Formula	Symmetry	Functional	Result
Al3BN4	Imm2, No. 44	PBEsol	unit cell volume (Z = 2) 150.9 Å³
Cs2UO2Cl4	C2/m, No. 12	LDA+U	unit cell volume (Z = 2) 475.9 Å³
LuMnNi4In2	R-3m, No. 166	PET-OMat-S (machine-learned potential)	conventional cell volume (hexagonal axes) 364.4 Å³; number of formula units Z 3; volume per atom 15.18 Å³
LuRhCl6	P312, No. 149	rev-vdW-DF2	unit cell volume (Z = 1) 200.1 Å³
Fe4Al3GaGe4	I4mm, No. 107	HSE06	volume of the conventional unit cell (24 atoms) 335.5 Å³; volume per atom 13.98 Å³
Cd2SSe	P3m1, No. 156	MACE-MPA-0 (machine-learned potential)	volume of the conventional unit cell 113.0 Å³; number of formula units Z 1
IrSeCl	P63mc, No. 186	r2SCAN+rVV10	conventional cell volume 126.2 Å³; number of atoms in the cell 6
Sn6Si5Ge	Cm, No. 8	HSE06	unit cell volume (24 atoms) 651.8 Å³; volume per atom 27.16 Å³
SrAcFeTaO6	P21, No. 4	r2SCAN+U	conventional cell volume 266.6 Å³; number of atoms in the cell 20
HgSnF6	R-3, No. 148	r2SCAN	conventional cell volume (hexagonal axes) 365.0 Å³; number of atoms in the cell 24
Co2GeSi	P21, No. 4	PET-OMat-S (machine-learned potential)	volume of the conventional unit cell (8 atoms) 93.35 Å³
B2AsSb	R3m, No. 160	PET-OMAD-S (machine-learned potential)	volume of the conventional unit cell (hexagonal axes) 376.8 Å³; number of formula units Z 6
TiZr3SSe7	P3m1, No. 156	HSE06+D3(BJ)	unit-cell volume 272.1 Å³; number of atoms in the cell 12
Ba2Mo2NO5	P4/mmm, No. 123	PBEsol	volume of the unit cell 128.9 Å³; number of formula units Z 1; volume per atom 12.89 Å³
Nb2AlC MAX phase	-	r2SCAN	unit-cell volume 116.4 Å³; number of formula units Z 2
LiAl2H	P4/nmm, No. 129	r2SCAN	conventional cell volume 102.6 Å³; number of formula units Z 2
Cs2TlAlCl6	Fm-3m, No. 225	HSE06	volume of the conventional unit cell (40 atoms) 1276 Å³
BaLaO	P4/nmm	r2SCAN	unit cell volume (6 atoms) 240.9 Å³
Mg3RuI8	P-3m1, No. 164	HSE06+D3	cell volume V (Z = 1) 367.6 Å³; volume per atom 30.63 Å³
RuCoAl2	Fm-3m	r2SCAN	cell volume V (Z = 4) 197.2 Å³
wurtzite CdSe	P63mc	r2SCAN	unit-cell volume (Z = 2) 115.5 Å³
MgCuP7	P213, No. 198	r2SCAN	unit cell volume 704.5 Å³; number of formula units Z 4
PtSe	P42/mbc, No. 135	HSE06	unit-cell volume (48 atoms) 947.0 Å³
HfNiAs2	R-3m, No. 166	r2SCAN+rVV10	unit cell volume (hexagonal axes, Z = 12) 800.2 Å³
CsPrCdSe3	Cmcm, No. 63	PBEsol	volume of the conventional unit cell (Z = 4) 766.5 Å³
diamond-cubic Ge	-	PBE	unit cell volume (8 atoms) 190.8 Å³; volume per atom 23.85 Å³
Np2S3	Pnma, No. 62	r2SCAN	unit cell volume 461.6 Å³; number of formula units Z 4
B1 NaCl	-	LDA	volume of the conventional unit cell 165.1 Å³; number of formula units Z 4
V4Ge2C3	P63/mmc, No. 194	r2SCAN	volume of the conventional unit cell 201.2 Å³; number of atoms in the cell 18
SrMgAl4	P6/mmm, No. 191	vdW-DF2	cell volume (6 atoms) 141.2 Å³
NbSbO5	P4/nmm, No. 129	PET-MAD-S 1.6 (machine-learned potential)	unit cell volume (14 atoms) 198.1 Å³; volume per atom 14.15 Å³
Fe6Ti4O15	P-1, No. 2	r2SCAN+U	cell volume V (50 atoms) 525.5 Å³